Calculated properties

Fe3Co2Rh2 (#166) by r²SCAN → energy above hull 39 meV/atom, cohesive energy 5.06 eV/atom, states at Fermi level 0.56 per eV per atom, unenhanced Sommerfeld coefficient 9.24 mJ/(mol K²), density 9.30 g/cm³
stoichiometric Ni3In by r²SCAN → volume change on forming from the elements -12.37 %, heat of formation -22.24 kJ/mol, energy above competing phases 20.68 kJ/mol